Calculated properties

Calculations on GaTiTaO₆ (P4₂nm) with r²SCANh yield a cell volume (Z = 2) of 190.6 Å³.
With PBE, we obtain for K₄HCl₂ (R-3m) a unit cell volume (hexagonal axes) of 744.2 Å³ and a number of formula units Z of 3.